Simulation summary

r²SCAN+rVV10 gives the Sc3Ni4Ge4 (013) surface (Immm) (no spin) a surface formation energy of 1.98 J m⁻². r2SCAN predicts that Ba3AgF7 (Cmcm) has a convex hull distance ΔE_hull of 79 meV atom⁻¹, an energy of cohesion of 4.93 eV per atom and a density of 5.56 g/cm³. r2SCAN gives La5GaSe8 (I-4) (remark: signs depend on the cell's orientation) a nonlinear optical coefficient d14 of 10.4 pm/V and a nonlinear optical coefficient d31 of 2.31 pm/V. r2SCAN gives the hexagonal Laves phase WBe2 (10-11) surface (outermost layer W, subsurface 2 Be) an E_vac − EF of 4.03 eV.